Computed values

compound & space group & functional & result \\
\hline
ScFe6Sn6 & P6/mmm & r2SCAN & unit-cell volume 222.3 Å³; number of atoms in the cell 13 \\
rock-salt PbTe & Fm-3m & PET-OMat-S (machine-learned potential) & unit cell volume (8 atoms) 283.9 Å³ \\
LiBaMgAlSiN$_4$ & P4$_2$ & r2SCAN+rVV10 & unit cell volume (Z = 4) 433.4 Å³; volume per atom 12.04 Å³ \\
Cu$_2$HgSiO$_4$ & Pmn2$_1$ & PBEsol & conventional cell volume 189.5 Å³; number of formula units Z 2; volume per atom 11.84 Å³ \\
dinickel silicide & Fm$\bar{3}$m & PBEsol & unit-cell volume 144.9 Å³; number of formula units Z 4 \\
Sc$_2$Rh$_6$B & Fm$\bar{3}$m & PBEsol & cell volume V (36 atoms) 497.0 Å³ \\
Ge$_5$Si$_3$ & Cm & r2SCAN & unit cell volume (16 atoms) 346.4 Å³; volume per atom 21.65 Å³ \\
ZnCdAs4 & F222 & r2SCAN & volume of the conventional unit cell 560.9 Å³; number of atoms in the cell 24 \\
Zr$_3$Ti$_2$Si$_3$ & Cmcm & PBEsol & cell volume V (32 atoms) 559.0 Å³ \\
ZrNi2Cu3 & Cmmm & HSE06 & unit cell volume 159.7 Å³; number of formula units Z 2; volume per atom 13.31 Å³ \\
Cu$_2$CdHfO$_4$ & I4mm & PBEsol & unit cell volume (16 atoms) 190.0 Å³ \\
SrAuSb & P$\bar{6}$m2 & PBEsol & unit cell volume (Z = 3) 246.3 Å³ \\
Mg$_4$Rh$_2$SnGe & P$\bar{6}$m2 & PET-MAD-S 1.6 (machine-learned potential) & unit cell volume 146.1 Å³; number of atoms in the cell 8 \\
NiFe & P$\bar{6}$m2 & MEAM (force field) & volume of the unit cell 22.92 Å³; number of atoms in the cell 2 \\
CoNi$_2$ & Immm & MEAM (force field) & volume of the unit cell 66.03 Å³; number of atoms in the cell 6; volume per atom 11.01 Å³ \\
NaSr$_2$O$_6$At & Fm$\bar{3}$m & PET-MAD-S 1.6+D3(BJ) (machine-learned potential) & unit cell volume 563.2 Å³; number of formula units Z 4; volume per atom 14.08 Å³ \\